Ni₄ZnGaN₂ [No. 187] / PBEsol+DMFT / electronic specific heat coefficient C_el/T 21.312 mJ/(mol K²)
Zr₂RuSi₂ [No. 127] / PBEsol+DMFT / electronic specific heat coefficient C_el/T 3.905 mJ/(mol K²)
Ta₂NbAsP₂ [No. 38] / PBEsol+DMFT / electronic specific heat coefficient C_el/T 2.472 mJ/(mol K²)
Sc₃Ru₃Ge₂Si [No. 189] / PBEsol+DMFT / electronic specific heat coefficient C_el/T 6.786 mJ/(mol K²)
YMn2Cu [R3m], on the lattice of YMn2Zn / PBEsol+DMFT / electronic specific heat coefficient C_el/T 3.436 mJ/(mol K²)
CaRhSiN [No. 129] / PBEsol+DMFT / electronic specific heat coefficient C_el/T 0.840 mJ/(mol K²)
WCo₃ [No. 139] / PBEsol+DMFT / electronic specific heat coefficient C_el/T 24.656 mJ/(mol K²)
Sc₂CoIn [No. 65] / PBEsol+DMFT / electronic specific heat coefficient C_el/T 8.968 mJ/(mol K²)